Simulation summary

Q: What does r2SCAN+rVV10 give for discandium carbide (0001) [P$\bar{3}$m1]/silica(101) [I$\bar{4}$2d]?
A: The minimum interfacial distance is 2.07 Å.

Task: estimate the r2SCAN+rVV10 result for aluminum arsenide (100) [F$\bar{4}$3m]/zinc silicon arsenide (100) [I$\bar{4}$2d], lattice match 4.
Answer: minimum distance across the interface 2.39 Å and interfacial dipole 0.23 eV

Q: What does r2SCAN+rVV10 give for indium(101) [I4/mmm]/strontium zinc oxide (001) [Pnma]?
A: The minimum interfacial distance is 2.23 Å and the interfacial dipole is 0.99 eV.

Task: estimate the r2SCAN+rVV10 result for aluminum(111) [Fm$\bar{3}$m]/calcium pyroniobate (110) [Fd$\bar{3}$m].
Answer: minimum interfacial distance 1.83 Å and interfacial dipole 0.688 eV

Q: What does r2SCAN+rVV10 give for dicobalt silicide (100) [Pnma]/PbTi$_{3}$O$_{7}$(101) [P2$_{1}$/m]?
A: The minimum interfacial distance is 1.70 Å and the interfacial dipole is -0.00211 eV.

Q: What does r2SCAN+rVV10 give for dititanium oxide (01$\bar{1}$1) [P$\bar{3}$m1]/silica(01$\bar{1}$1) [P3$_{2}$21]?
A: The minimum interfacial distance is 2.03 Å.

Task: estimate the r2SCAN+rVV10 result for Pnma PdSi(101) on Fm-3m CaO(100).
Answer: minimum interfacial distance 1.75 Å and interfacial dipole 2.36 eV

Q: What does r2SCAN+rVV10 give for Pm-3m RuAl(110) on Fm-3m PbSe(100)?
A: The minimum interfacial distance is 2.48 Å.

Task: estimate the r2SCAN+rVV10 result for P4/mmm TaRu(101) on Pnnm PtO2(100).
Answer: minimum interfacial distance 1.88 Å and interfacial dipole -2.28 eV

Task: estimate the r2SCAN+rVV10 result for trititanium aluminide (10$\bar{1}$0) [P6$_{3}$/mmc]/bismuth oxyselenide (112) [I4/mmm].
Answer: minimum interfacial distance 1.85 Å

Q: What does r2SCAN+rVV10 give for C2/m Nb2Se(001) on Fd-3m C(110)?
A: The minimum interfacial distance is 2.10 Å.

Q: What does r2SCAN+rVV10 give for SrMg$_{2}$As$_{2}$(0001) [P$\bar{3}$m1]/lanthanum aluminate (01$\bar{1}$2) [R$\bar{3}$c]?
A: The minimum interfacial distance is 1.91 Å.